DFT results

[r2SCAN (on a learned potential's structures, which DFT didn't relax again where its forces were small, with any size correction from that potential's own relaxations)] Pb4Zr3TiO12 in I4mm, tetragonal (remark: here with no correction for the supercell's size): diffusion barrier of interstitial copper along the most favourable path = 1.321 eV